Calculated properties

r²SCAN run on Zn4Se3S (P-43m) finished: Fröhlich effective mass for holes = 0.67 m0, electron Fröhlich mass = 0.14 m0
r²SCAN run on Pt3Mn2Sr (No. 191) finished: mean imaginary part of the interband dielectric function from 800 to 2500 nm = 37
r²SCAN run on T′-CuNd2O4, (101) slab, CuO termination above O and, on the other side, O termination above Nd finished: γ_avg = 1.13 J m-2, azimuthally averaged mean surface stress (tensile > 0) = 1.7 N/m
PET-OMat-S (machine-learned potential) run on ordered GaAs0.25Sb0.75 (No. 25) finished: mean κ_lat (T = 300 K) = 15.09 W m-1 K-1, average lattice thermal conductivity of the isotopically pure crystal at room temperature = 15.29 W m-1 K-1 [experiment: GaAs0.25Sb0.75 (alloy, F-43m): thermal conductivity 0.058 W/(cm K), or 5.8 W/(m K) (ceramic, 300 K, total, hot pressed)]